{"formula": "Cu2PtSc3", "sg": "P-3m1", "xc": "r²SCAN", "ε2 at 0.5 eV excluding the intraband (Drude) term": 101, "ε2 at 0.75 eV excluding the intraband (Drude) term": 39, "ε2 at 1 eV excluding the intraband (Drude) term": 18, "ε2 at 1.25 eV excluding the intraband (Drude) term": 11, "ε2 at 1.5 eV excluding the intraband (Drude) term": 8.4, "ε2 at 2 eV excluding the intraband (Drude) term": 6.0}
{"formula": "AuPdMgBa", "sg": "R3m", "xc": "r²SCAN", "ε2 at 3 eV excluding the intraband (Drude) term": 8.0, "ε2 at 5 eV excluding the intraband (Drude) term": 3.1}
{"formula": "Ga5PdSc", "sg": "P4/mmm", "xc": "r²SCAN", "ε2 at 3 eV excluding the intraband (Drude) term": 14, "ε2 at 5 eV excluding the intraband (Drude) term": 8.6}
{"formula": "Cu4NiLa", "sg": "P-6m2", "xc": "r²SCAN", "ε2 at 3 eV excluding the intraband (Drude) term": 10, "ε2 at 5 eV excluding the intraband (Drude) term": 6.7}